{"formula": "tetragonal Sr2CaCu2", "sg": "P4/mbm, #127", "xc": "r2SCAN", "formation energy from the elements [eV/atom]": 0.00}
{"formula": "trigonal ordered HgSe0.5S0.5", "sg": "P3m1, #156", "xc": "r2SCAN+rVV10", "Hg 5d projected DOS at the Fermi level (states/eV per Hg atom)": 0.002, "Se 4p projected DOS at the Fermi level (states/eV per Se atom)": 0.020, "S 3p projected DOS at the Fermi level (states/eV per S atom)": 0.007}